Computed values

## La2Pt4Si3Sn (#115), neutral antisite platinum on the lanthanum sublattice, 30-atom simulation cell
HSE06 results
electronic density of states near the Fermi level (within about 0.4 eV): 0.353 states/eV per atom

## Cu3In (#221)
r²SCAN results
electronic density of states near the Fermi level (within about 0.4 eV): 0.279 states/eV per atom

## Ag2CaGa2 (#129), neutral gallium vacancy defect (4-fold site), 30-atom simulation cell
r²SCAN results
electronic density of states near the Fermi level (within about 0.4 eV): 0.443 states/eV per atom

## Au2CuSn4 (#12), neutral tin self-interstitial, 28-atom simulation cell
HSE06 results
electronic density of states near the Fermi level (within about 0.4 eV): 0.330 states/eV per atom